Computed values

When p-type carriers in cubic KZnF3 is calculated with HSE06 + SOC, the S (900 K, doping 1e+18 cm⁻³) is 805 uV/K, the S (900 K, doping 1e+19 cm⁻³) is 607 uV/K, the S (900 K, doping 1e+20 cm⁻³) is 408 uV/K and the S (900 K, doping 1e+21 cm⁻³) is 210 uV/K.
We ran HSE06 + SOC on p-type carriers in 2H-SnS2 (P-3m1, trigonal) and found that its S (900 K, doping 1e+18 cm⁻³) is 865 uV/K, its S (900 K, doping 1e+19 cm⁻³) is 667 uV/K, its S (900 K, doping 1e+20 cm⁻³) is 469 uV/K and its S (900 K, doping 1e+21 cm⁻³) is 274 uV/K.
We ran HSE06 + SOC on conduction-band electrons in CuSnIrS4 (Imma, orthorhombic) and found that its S (900 K, doping 1e+18 cm⁻³) is -550 uV/K, its S (900 K, doping 1e+19 cm⁻³) is -354 uV/K and its S (900 K, doping 1e+20 cm⁻³) is -174 uV/K.
We ran r²SCAN + SOC on conduction-band electrons in In2GeSe4 (C2/m, monoclinic) (remark: The undoped crystal's own electrons and holes change the coefficient by 10 μV/K or more up to 10¹⁹ per cm³ at 600 K and up to 10²⁰ at 900 K, and the second set's often at heavier doping and lower temperature too. Those values hang on the gap, and on giving electrons and holes the same relaxation time. r2SCAN usually makes a gap too narrow. HSE06 gives these bands a gap of 0.56 eV) and found that its S (900 K, doping 1e+18 cm⁻³) is -41 uV/K, its S (900 K, doping 1e+19 cm⁻³) is -104 uV/K, its S (900 K, doping 1e+20 cm⁻³) is -210 uV/K and its S (900 K, doping 1e+21 cm⁻³) is -82 uV/K.
When p-type carriers in MgZnO2 (R-3m, rhombohedral) is calculated with HSE06 + SOC, the S (900 K, doping 1e+18 cm⁻³) is 908 uV/K, the S (900 K, doping 1e+19 cm⁻³) is 710 uV/K, the S (900 K, doping 1e+20 cm⁻³) is 512 uV/K and the S (900 K, doping 1e+21 cm⁻³) is 317 uV/K.
When conduction-band electrons in 4H-CdBr2 is calculated with r²SCAN + SOC, the S (900 K, doping 1e+18 cm⁻³) is -482 uV/K, the S (900 K, doping 1e+19 cm⁻³) is -287 uV/K and the S (900 K, doping 1e+20 cm⁻³) is -120 uV/K.
We ran r²SCAN + SOC on conduction-band electrons in defect spinel Zn2Ti3O8 and found that its S (900 K, doping 1e+18 cm⁻³) is -630 uV/K, its S (900 K, doping 1e+19 cm⁻³) is -432 uV/K and its S (900 K, doping 1e+20 cm⁻³) is -239 uV/K.
We ran r²SCAN + SOC on conduction-band electrons in Nb3S5 (P1, triclinic) (remark: The undoped crystal's own electrons and holes change the coefficient by 10 μV/K or more up to 10²¹ per cm³ at 300 K, up to 10²¹ at 600 K and up to 10²¹ at 900 K, and the second set's often at heavier doping and lower temperature too. Those values, of which some even have their sign reversed, hang on the overlap, and on giving electrons and holes the same relaxation time. r2SCAN can close a real gap. HSE06 gives these bands no gap) and found that its S (900 K, doping 1e+18 cm⁻³) is 77 uV/K, its S (900 K, doping 1e+19 cm⁻³) is 77 uV/K, its S (900 K, doping 1e+20 cm⁻³) is 74 uV/K and its S (900 K, doping 1e+21 cm⁻³) is 31 uV/K.
We ran r²SCAN + SOC on conduction-band electrons in Ca6TeSe5 (C2/m, monoclinic) and found that its S (900 K, doping 1e+18 cm⁻³) is -636 uV/K, its S (900 K, doping 1e+19 cm⁻³) is -438 uV/K, its S (900 K, doping 1e+20 cm⁻³) is -244 uV/K and its S (900 K, doping 1e+21 cm⁻³) is -84 uV/K.
We ran HSE06 + SOC on conduction-band electrons in HfSiTe (P4/nmm, tetragonal) and found that its S (900 K, doping 1e+18 cm⁻³) is -3 uV/K, its S (900 K, doping 1e+19 cm⁻³) is -3 uV/K and its S (900 K, doping 1e+20 cm⁻³) is -3 uV/K.
When p-type carriers in Sc2(SeO3)3 (P6_3/m, hexagonal) is calculated with r²SCAN + SOC (remark: The holes are so heavy that they may hop rather than move in bands, which the calculation assumes), the S (900 K, doping 1e+18 cm⁻³) is 829 uV/K, the S (900 K, doping 1e+19 cm⁻³) is 631 uV/K, the S (900 K, doping 1e+20 cm⁻³) is 432 uV/K and the S (900 K, doping 1e+21 cm⁻³) is 232 uV/K.
When p-type carriers in Ag2HfAs2O6 (C2/m, monoclinic) is calculated with r²SCAN + SOC, the S (900 K, doping 1e+18 cm⁻³) is 666 uV/K, the S (900 K, doping 1e+19 cm⁻³) is 469 uV/K, the S (900 K, doping 1e+20 cm⁻³) is 276 uV/K and the S (900 K, doping 1e+21 cm⁻³) is 114 uV/K.